Calculated properties

GaIn3TeSe2S (Cm, no. 8) (Cm order with 50% unlike pairs) was studied in HSE06+D3, where its energy relative to the Pm order equals 5.538 meV/atom.